Calculated properties

| Formula | Space group | Theory | Result |
|---|---|---|---|
| Ca2YPt | Amm2 | DFT (r2SCAN) | mean Bader basin volume (Ca) 23.9 Å³; mean Bader basin volume (Y) 38.2 Å³; mean Bader basin volume (Pt) 43.0 Å³ |
| SrFeP2O7 | P21/c | r2SCAN+U | mean Bader basin volume (Sr) 16.9 Å³; mean Bader basin volume (Fe) 10.9 Å³; mean Bader basin volume (P) 2.8 Å³; mean Bader basin volume (O) 15.4 Å³ |